DFT results

Within PBEsol, Al2AsSb (P-4m2) (-0.75% biaxial strain in the (001) plane) is found to have a longitudinal sound velocity v_l (polycrystalline) of 5.180 km s⁻¹, a v_t (polycrystal) of 2.882 km s⁻¹ and a Debye temperature from elastic constants of 323.8 K.

Measurements on Ge (Fd-3m) find a longitudinal speed of sound of 5.41 km/s, a transverse speed of sound of 3.26 km/s and a Debye temperature of 362 K (value at 0 K). Within LDA, Ge is found to have a longitudinal sound velocity v_l (polycrystalline) of 5.178 km s⁻¹, a v_t (polycrystal) of 3.182 km s⁻¹ and a Debye temperature from elastic constants of 374.0 K.

ordered CaTe₀.₅S₀.₅ (P4/mmm) was studied in PBEsol, where its longitudinal sound velocity v_l (polycrystalline) equals 4.925 km s⁻¹, its v_t (polycrystal) equals 2.905 km s⁻¹ and its Debye temperature from elastic constants equals 319.0 K.

RhAl₃ (Pm3̄m) was studied in PET-OMat-S (machine-learned potential), where its longitudinal sound velocity v_l (polycrystalline) equals 6.264 km s⁻¹, its v_t (polycrystal) equals 3.108 km s⁻¹ and its Debye temperature from elastic constants equals 425.7 K.

Cu3SbTe4 (P-43m) was studied in PET-OMAD-S (machine-learned potential), where its longitudinal sound velocity v_l (polycrystalline) equals 3.074 km s⁻¹, its v_t (polycrystal) equals 1.403 km s⁻¹ and its Debye temperature from elastic constants equals 163.1 K.

AlB₃P₄ (P4̄3m) was studied in PET-OMAD-S (machine-learned potential), where its longitudinal sound velocity v_l (polycrystalline) equals 9.466 km s⁻¹, its v_t (polycrystal) equals 5.612 km s⁻¹ and its Debye temperature from elastic constants equals 773.6 K.

As measured, BaO (rock salt, Fm-3m) at ambient pressure has a longitudinal speed of sound of 4.489 km/s (280 K, adiabatic, Hill average of single-crystal constants, ultrasonic pulse), a transverse speed of sound of 2.436 km/s (single crystal, 298 K, Hill average from single-crystal constants, ultrasonic pulse) and a Debye temperature of 290.9 K (298 K, from elastic constants, Hill average of single-crystal elastic constants, ultrasonic pulse). Within PET-OMAD-S (machine-learned potential), rock-salt BaO (external pressure of 3 GPa) is found to have a longitudinal sound velocity v_l (polycrystalline) of 4.639 km s⁻¹, a v_t (polycrystal) of 2.519 km s⁻¹ and a Debye temperature from elastic constants of 307.7 K.

Within PBEsol, rock-salt SrSe (+2.25% [001]/[110] shear strain) is found to have a longitudinal sound velocity v_l (polycrystalline) of 4.260 km s⁻¹, a v_t (polycrystal) of 2.506 km s⁻¹ and a Debye temperature from elastic constants of 266.9 K.